Calculations on K2BaOsO5 (Immm, No. 71) with DFT (r2SCAN) yield an electrons per atom (filled shells, K 3p) of 5.9, a band centre from the valence band top (filled shells, K 3p) of -13.34 eV, an electrons per atom (filled shells, Ba 5p) of 5.9, a band centre from the valence band top (filled shells, Ba 5p) of -12.04 eV, an electrons per atom (filled shells, Os 5d) of 5.0 and a band centre from the valence band top (filled shells, Os 5d) of -5.20 eV.
Calculations on CsK2PuCl6 (R3) with r2SCAN+U yield an electrons per atom (filled shells, Cs 5p) of 6.0, a band centre from the valence band top (filled shells, Cs 5p) of -7.64 eV, an electrons per atom (filled shells, K 3p) of 6.0, a band centre from the valence band top (filled shells, K 3p) of -12.83 eV, an electrons per atom (filled shells, Pu 6d) of 1.8 and an electrons per atom (filled shells, Pu 5f) of 5.2.
With DFT (r2SCAN), we obtain for Ti2VCu (P4/mmm) an electrons per atom (filled shells, Ti 3d) of 3.0, a band centre from the Fermi level (filled shells, Ti 3d) of -1.59 eV, an electrons per atom (filled shells, V 3d) of 3.9, a band centre from the Fermi level (filled shells, V 3d) of -1.70 eV, an electrons per atom (filled shells, Cu 3d) of 9.6 and a band centre from the Fermi level (filled shells, Cu 3d) of -3.53 eV.
With r2SCAN+rVV10, we obtain for AuBi2Sb2 (C2/m) an electrons per atom (filled shells, Au 5d) of 9.6, a band centre from the Fermi level (filled shells, Au 5d) of -5.05 eV, an electrons per atom (filled shells, Bi 6s) of 1.9, a band centre from the Fermi level (filled shells, Bi 6s) of -10.89 eV, an electrons per atom (filled shells, Bi 6p) of 3.1 and a band centre from the Fermi level (filled shells, Bi 6p) of -2.85 eV.
With DFT (r2SCAN), we obtain for Hf2ZrTi3N6 (C2/m, No. 12) an electrons per atom (filled shells, N 2p) of 4.2 and a band centre from the Fermi level (filled shells, N 2p) of -5.55 eV.
With DFT (r2SCAN), we obtain for Y3Cu2Sn4 (C2/m) an electrons per atom (filled shells, Y 4d) of 2.2, a band centre from the Fermi level (filled shells, Y 4d) of -2.38 eV, an electrons per atom (filled shells, Cu 3d) of 9.7, a band centre from the Fermi level (filled shells, Cu 3d) of -3.56 eV, an electrons per atom (filled shells, Sn 5s) of 1.4 and a band centre from the Fermi level (filled shells, Sn 5s) of -7.87 eV.
With DFT (r2SCAN), we obtain for Hf5FeRu4 (P4/mmm, No. 123) an electrons per atom (filled shells, Hf 5d) of 2.9, a band centre from the Fermi level (filled shells, Hf 5d) of -2.88 eV, an electrons per atom (filled shells, Fe 3d) of 6.9, a band centre from the Fermi level (filled shells, Fe 3d) of -1.64 eV, an electrons per atom (filled shells, Ru 4d) of 7.4 and a band centre from the Fermi level (filled shells, Ru 4d) of -2.83 eV.
With DFT (r2SCAN), we obtain for BaPdGa3 (I4mm, No. 107) an electrons per atom (filled shells, Ga 4p) of 2.2 and a band centre from the Fermi level (filled shells, Ga 4p) of -2.75 eV.
With DFT (r2SCAN), we obtain for UIrSi (Pnma, No. 62) an electrons per atom (filled shells, U 6d) of 2.8, a band centre from the Fermi level (filled shells, U 6d) of -3.49 eV, an electrons per atom (filled shells, U 5f) of 2.9, a band centre from the Fermi level (filled shells, U 5f) of -1.00 eV, an electrons per atom (filled shells, Ir 5d) of 7.8 and a band centre from the Fermi level (filled shells, Ir 5d) of -3.46 eV.
Calculations on Ra2ScIrO6 (Fm-3m, No. 225) with DFT (r2SCAN) yield an electrons per atom (filled shells, Sc 3d) of 1.3, a band centre from the Fermi level (filled shells, Sc 3d) of -3.89 eV, an electrons per atom (filled shells, Ir 5d) of 6.4, a band centre from the Fermi level (filled shells, Ir 5d) of -4.52 eV, an electrons per atom (filled shells, O 2p) of 5.1 and a band centre from the Fermi level (filled shells, O 2p) of -3.44 eV.
Calculations on La5AgPb3 (P63/mcm, No. 193) with DFT (r2SCAN) yield an electrons per atom (filled shells, Pb 6s) of 1.5, a band centre from the Fermi level (filled shells, Pb 6s) of -8.23 eV, an electrons per atom (filled shells, Pb 6p) of 3.0 and a band centre from the Fermi level (filled shells, Pb 6p) of -1.41 eV.
Calculations on Mn3Sb5O9I3 (P-1) with r2SCAN+U+rVV10 yield an electrons per atom (filled shells, Mn 3d) of 5.2, a band centre from the valence band top (filled shells, Mn 3d) of -2.80 eV, an electrons per atom (filled shells, Sb 5s) of 1.6, a band centre from the valence band top (filled shells, Sb 5s) of -6.82 eV, an electrons per atom (filled shells, Sb 5p) of 1.6 and a band centre from the valence band top (filled shells, Sb 5p) of -4.09 eV.
With DFT (r2SCAN), we obtain for NbPt5Cu (P4/mmm, No. 123) an electrons per atom (filled shells, Nb 4d) of 4.1, a band centre from the Fermi level (filled shells, Nb 4d) of -3.71 eV, an electrons per atom (filled shells, Pt 5d) of 8.9, a band centre from the Fermi level (filled shells, Pt 5d) of -3.46 eV, an electrons per atom (filled shells, Cu 3d) of 9.6 and a band centre from the Fermi level (filled shells, Cu 3d) of -2.65 eV.
With r2SCAN+U, we obtain for TlBa2LaCu2O7 (Pmm2) an electrons per atom (filled shells, O 2p) of 5.1 and a band centre from the valence band top (filled shells, O 2p) of -1.84 eV.
With DFT (r2SCAN), we obtain for NiIr (R-3m, No. 166) an electrons per atom (filled shells, Ni 3d) of 8.7, a band centre from the Fermi level (filled shells, Ni 3d) of -2.26 eV, an electrons per atom (filled shells, Ir 5d) of 7.9 and a band centre from the Fermi level (filled shells, Ir 5d) of -3.69 eV.
With DFT (r2SCAN), we obtain for BaPdN (P42/mmc, No. 131) an electrons per atom (filled shells, Ba 5p) of 6.0, a band centre from the Fermi level (filled shells, Ba 5p) of -12.99 eV, an electrons per atom (filled shells, Pd 4d) of 8.9, a band centre from the Fermi level (filled shells, Pd 4d) of -3.25 eV, an electrons per atom (filled shells, N 2p) of 4.3 and a band centre from the Fermi level (filled shells, N 2p) of -3.19 eV.
With DFT (r2SCAN), we obtain for Ti2VW (F-43m, No. 216) an electrons per atom (filled shells, Ti 3d) of 2.9, a band centre from the Fermi level (filled shells, Ti 3d) of -1.45 eV, an electrons per atom (filled shells, V 3d) of 3.9, a band centre from the Fermi level (filled shells, V 3d) of -1.51 eV, an electrons per atom (filled shells, W 5d) of 5.2 and a band centre from the Fermi level (filled shells, W 5d) of -1.82 eV.
With DFT (r2SCAN), we obtain for Zr2NbC3 (Pnma, No. 62) an electrons per atom (filled shells, Zr 4d) of 2.8, an electrons per atom (filled shells, Nb 4d) of 3.8, an electrons per atom (filled shells, C 2p) of 3.3 and a band centre from the Fermi level (filled shells, C 2p) of -3.45 eV.
With r2SCAN+rVV10, we obtain for SrLaI2Br2 (C2/c, No. 15) an electrons per atom (filled shells, Br 4p) of 5.5 and a band centre from the Fermi level (filled shells, Br 4p) of -5.99 eV.
With r2SCAN+rVV10, we obtain for Tl3Y2ScS6 (C2/m) an electrons per atom (filled shells, Tl 6s) of 1.9, a band centre from the valence band top (filled shells, Tl 6s) of -4.72 eV, an electrons per atom (filled shells, Tl 6p) of 0.9, an electrons per atom (filled shells, Y 4d) of 1.8, an electrons per atom (filled shells, Sc 3d) of 1.6 and an electrons per atom (filled shells, S 3p) of 4.7.
With r2SCAN+rVV10, we obtain for TlGdSiSe4 (P21, No. 4) an electrons per atom (filled shells, Tl 6s) of 1.9, a band centre from the valence band top (filled shells, Tl 6s) of -4.06 eV, an electrons per atom (filled shells, Tl 6p) of 0.9, an electrons per atom (filled shells, Gd 5d) of 1.8, an electrons per atom (filled shells, Gd 4f) of 7.1 and a band centre from the valence band top (filled shells, Gd 4f) of -4.66 eV.
With DFT (r2SCAN), we obtain for Ni7GaGe2 (I4/mmm, No. 139) an electrons per atom (filled shells, Ni 3d) of 8.9, a band centre from the Fermi level (filled shells, Ni 3d) of -1.95 eV, an electrons per atom (filled shells, Ga 4s) of 1.3, a band centre from the Fermi level (filled shells, Ga 4s) of -7.61 eV, an electrons per atom (filled shells, Ga 4p) of 2.6 and a band centre from the Fermi level (filled shells, Ga 4p) of -4.03 eV.
Calculations on C15H11ClO2 (P-1, No. 2) with r2SCAN+rVV10 yield an electrons per atom (filled shells, C 2p) of 2.8, a band centre from the valence band top (filled shells, C 2p) of -4.84 eV, an electrons per atom (filled shells, H 1s) of 0.7, a band centre from the valence band top (filled shells, H 1s) of -5.66 eV, an electrons per atom (filled shells, O 2p) of 4.5 and a band centre from the valence band top (filled shells, O 2p) of -3.21 eV.
Calculations on RhPd2Ga3 (P4/mmm, No. 123) with DFT (r2SCAN) yield an electrons per atom (filled shells, Rh 4d) of 8.4, a band centre from the Fermi level (filled shells, Rh 4d) of -3.12 eV, an electrons per atom (filled shells, Pd 4d) of 9.3, a band centre from the Fermi level (filled shells, Pd 4d) of -3.77 eV, an electrons per atom (filled shells, Ga 4s) of 1.0 and a band centre from the Fermi level (filled shells, Ga 4s) of -7.74 eV.
Calculations on TiNbRhAu (P4mm, No. 99) with DFT (r2SCAN) yield an electrons per atom (filled shells, Au 5d) of 9.6 and a band centre from the Fermi level (filled shells, Au 5d) of -5.37 eV.
With DFT (r2SCAN), we obtain for Mg2Pt3In (P-3m1, No. 164) an electrons per atom (filled shells, Pt 5d) of 9.3, a band centre from the Fermi level (filled shells, Pt 5d) of -3.35 eV, an electrons per atom (filled shells, In 5s) of 1.2, a band centre from the Fermi level (filled shells, In 5s) of -7.01 eV, an electrons per atom (filled shells, In 5p) of 2.6 and a band centre from the Fermi level (filled shells, In 5p) of -4.18 eV.
Calculations on La3N2Se (Cmcm, No. 63) with DFT (r2SCAN) yield an electrons per atom (filled shells, Se 4p) of 4.6 and a band centre from the Fermi level (filled shells, Se 4p) of -3.91 eV.
With r2SCAN+rVV10, we obtain for Cs2ZnCrS4 (Fddd) an electrons per atom (filled shells, Cs 5p) of 6.0, a band centre from the valence band top (filled shells, Cs 5p) of -8.18 eV, an electrons per atom (filled shells, Zn 3d) of 10, a band centre from the valence band top (filled shells, Zn 3d) of -6.59 eV, an electrons per atom (filled shells, Cr 3d) of 4.8 and a band centre from the valence band top (filled shells, Cr 3d) of -2.53 eV.
Calculations on La3Ta2N6 (I4/mmm, No. 139) with DFT (r2SCAN) yield an electrons per atom (filled shells, La 5d) of 1.4, a band centre from the Fermi level (filled shells, La 5d) of -4.12 eV, an electrons per atom (filled shells, La 4f) of 0.2, a band centre from the Fermi level (filled shells, La 4f) of -3.19 eV, an electrons per atom (filled shells, Ta 5d) of 2.7 and a band centre from the Fermi level (filled shells, Ta 5d) of -4.91 eV.
With DFT (r2SCAN), we obtain for YCo6Zn6 (Immm, No. 71) an electrons per atom (filled shells, Y 4d) of 2.7, a band centre from the Fermi level (filled shells, Y 4d) of -2.76 eV, an electrons per atom (filled shells, Co 3d) of 7.9, a band centre from the Fermi level (filled shells, Co 3d) of -2.48 eV, an electrons per atom (filled shells, Zn 3d) of 10 and a band centre from the Fermi level (filled shells, Zn 3d) of -7.53 eV.
Calculations on PBr7 (Pnma) with r2SCAN+rVV10 yield an electrons per atom (filled shells, P 3p) of 2.7, an electrons per atom (filled shells, Br 4p) of 5.1 and a band centre from the valence band top (filled shells, Br 4p) of -2.39 eV.
Calculations on SrMn3Ge2 (P63/mmc, No. 194) with DFT (r2SCAN) yield an electrons per atom (filled shells, Mn 3d) of 5.6, a band centre from the Fermi level (filled shells, Mn 3d) of -3.38 eV, an electrons per atom (filled shells, Ge 4s) of 1.6, a band centre from the Fermi level (filled shells, Ge 4s) of -8.77 eV, an electrons per atom (filled shells, Ge 4p) of 3.8 and a band centre from the Fermi level (filled shells, Ge 4p) of -2.67 eV.